DFT results

Calculations on Bi2 O6 Pb1 Ti1 in Cmc2$_1$, orthorhombic with r²SCAN yield a volume of the conventional unit cell (40 atoms) of 647.2 Å³. Calculations on Ca24 Co5 O36 Ti1 in P-3, trigonal with r2SCAN+U yield a unit cell volume of 802.6 Å³, a number of formula units Z of 1 and a volume per atom of 12.16 Å³.